Computed values

[r²SCAN+rVV10] monoclinic La4MnSe7 [No. 8]: hole effective mass along a direction 16° from [101] = 2.1 m₀, effective hole mass parallel to b = 3.9 m₀, hole effective mass along a direction 10° from [10−1] = 6.0 m₀
[r²SCAN+rVV10] tetragonal Ge5Te4Se [No. 139]: formation energy from the elements = 0.0 eV per atom
[r2SCAN] La2CrNi3As4 [P-4m2]: magnetization M = 0.4 μB/atom
[r²SCAN+rVV10 with HSE06 band edges] tetragonal MgZnSn2As4 [No. 82], Mg on the Zn site, at the allowed chemical potentials that minimize its formation energy: energy of defect formation with the Fermi level at the gap centre = -0.05 eV
[r²SCAN+rVV10] orthorhombic CsZnUS3 [No. 63]: magnetization M = 0.5 μB/atom
[r2SCAN] tetragonal Sc5Ni4In [No. 123]: formation energy from the elements = -0.5 eV per atom
[PBEsol] monoclinic Mg4Te3S [No. 8]: mean high-frequency relative permittivity = 5.382, long-wavelength index of refraction (isotropic average) = 2.320
[r2SCAN] orthorhombic Ni5Ir2Ga [No. 69]: formation energy from the elements = -0.1 eV per atom
[HSE06] monoclinic RbAgFeCl5 [No. 15]: largest magnitude of the magnetisation integrated over one Fe-centred atomic sphere = 3.93 μB, largest magnitude of the magnetisation integrated over one Cl-centred atomic sphere = 0.14 μB
[r²SCAN+U] monoclinic YbFe(PO4)2 [No. 12]: convex hull distance ΔE_hull = 39 meV atom⁻¹, mass per unit volume = 4.90 g/cm³
[r²SCAN+rVV10] Td-TaIrTe4(001)/tetragonal CdZnTe2(100) [zincblende (110)]: minimum atom–atom distance between film and substrate = 3.30 Å, interfacial dipole shift = -0.16 eV
[r²SCAN+rVV10] hexagonal diamond silicon [No. 194]: computed bandgap energy = 0.6 eV; vs observed: optical gap = 1.2 eV (4H, single crystal)
[PBEsol+DMFT] monoclinic C4H12Br4CuN2 [No. 15], pressurized to 6 GPa: largest lasting magnetic moment of any d shell in the paramagnetic regime = 0.085 μB, highest instantaneous on-site magnetic moment of the d electrons = 0.355 μB, effective mass enhancement = 1.033
[r²SCAN, against HSE06's band edges] monoclinic Ac2TiO5 [No. 14], O vacancy: acceptor level position above E_v = 4.86 eV
[r²SCAN+rVV10] Cs2GeSe3 [C2/m], (20-1) surface: γ_surf = 0.2 J/m^2
[r2SCAN] hexagonal La3BeScS7 [No. 173]: zz component of the La electric-field-gradient tensor in its principal axis system = 10.5 ×10²¹ V/m², asymmetry parameter η of the La EFG tensor = 0.49, absolute value of the nuclear quadrupole coupling constant of lanthanum = 52.3 MHz, highest NQR transition frequency for La = 10.9 MHz, zz component of the Be electric-field-gradient tensor in its principal axis system = 0.052 ×10²¹ V/m², asymmetry parameter η of the Be EFG tensor = 0.00
[LDA] monoclinic C14H12F4Br2N2 [No. 14] (remark: doubtful): hole conductivity effective mass (directional harmonic mean) = 3.297 m₀
[r²SCAN+rVV10] monoclinic CsTlWS4 [No. 11]: G = 7.5 GPa, E-modulus = 20.0 GPa, Poisson ratio = 0.33, mass per unit volume = 5.09 g/cm³, inverse volume compressibility = 19.6 GPa, universal anisotropic index = 2.0
[r²SCAN+rVV10] monoclinic InGaTe3(1 0 0) slab [No. 9] (remark: perhaps lowered by a distortion): γ_surf = 0.5 J/m^2
[r²SCAN+rVV10] hexagonal PdBi(11-20) slab [No. 194]: γ_surf = 1.0 J/m^2
[HSE06] cubic MgCd7Te8 [No. 216]: computed E_g (with SOC) = 1.46 eV
[r2SCAN] tetragonal TiV3 [No. 129]: Drude plasma frequency = 3.41 eV, root-mean-square Fermi velocity = 2.35 ×10⁵ m/s, product of electrical resistivity ρ and carrier mean free path λ = 11.4 ×10⁻¹⁶ Ω m², plasma frequency along the direction where it is lowest = 1.96 eV, maximum plasma energy ħω_p = 3.94 eV, resistivity scaling figure of merit ρλ for the best axis = 8.56 ×10⁻¹⁶ Ω m²
[PET-OMat-S (machine-learned potential)] Rb2GeBr2I2 [I4/mmm]: second-order elastic constant C44 = 2.82 GPa, VRH Poisson's ratio = 0.305, longitudinal sound velocity v_l (polycrystalline) = 2.389 km s⁻¹, transverse sound velocity v_t of the polycrystalline aggregate = 1.266 km s⁻¹, θ_D^el = 121.7 K
[r²SCAN with spin–orbit coupling] rhombohedral SrIn2P2 [No. 166], hole transport (remark: The undoped crystal's own electrons and holes change the coefficient by 10 μV/K or more up to 10¹⁸ per cm³ at 900 K, and the second set's often at heavier doping and lower temperature too. Those values hang on the gap, and on giving electrons and holes the same relaxation time. r2SCAN usually makes a gap too narrow. HSE06 gives these bands a gap of 0.95 eV): Seebeck coefficient at 900 K and a carrier concentration of 1e+18 cm⁻³ = 439 uV/K, Seebeck coefficient at 900 K and a carrier concentration of 1e+19 cm⁻³ = 291 uV/K, Seebeck coefficient at 900 K and a carrier concentration of 1e+20 cm⁻³ = 126 uV/K
[MACE-MPA-0 (machine-learned potential)] Au2InSn3 [P-4m2] (remark: without LO-TO splitting): maximum zone-center phonon frequency (no LO-TO splitting) = 132 cm⁻¹
[r2SCAN] tetragonal Ca2Pd4SnSb3 [No. 115]: R at λ = 450 nm = 27 %, R at λ = 550 nm = 52 %, R at λ = 633 nm = 62 %, R at λ = 650 nm = 64 %
[r²SCAN+rVV10] hexagonal LiO(10-12)/orthorhombic Mg2SiO4(100): work of separation W_sep = 1.60 J/m^2, minimum atom–atom distance between film and substrate = 1.90 Å, interfacial dipole shift = 1.20 eV
[r2SCAN] monoclinic K3Sr(PO4)2 [No. 12]: convex hull distance ΔE_hull = 69 meV atom⁻¹, atomization energy per atom = 4.94 eV per atom, mass per unit volume = 2.99 g/cm³
[MS1] hexagonal TiFeAs [No. 189] (remark: doubtful: a missing or small moment may come from starting with too little spin, or none): formation energy from the elements = -0.7 eV per atom
[r2SCAN] La3Ni4Sn2 [C2/m]: R at λ = 450 nm = 48 %, R at λ = 550 nm = 51 %, R at λ = 633 nm = 55 %, R at λ = 650 nm = 55 %
[HSE06 with spin–orbit coupling] Sn2O(CN2) [Pccn], electrons: Seebeck coefficient at 600 K and a carrier concentration of 1e+18 cm⁻³ = -565 uV/K, Seebeck coefficient at 600 K and a carrier concentration of 1e+19 cm⁻³ = -369 uV/K, Seebeck coefficient at 600 K and a carrier concentration of 1e+20 cm⁻³ = -188 uV/K, Seebeck coefficient at 600 K and a carrier concentration of 1e+21 cm⁻³ = -74 uV/K
[r2SCAN] monoclinic Ba2Cu5F14 [No. 15]: energy offset ΔE to the next same-spin valence band = 0.11 eV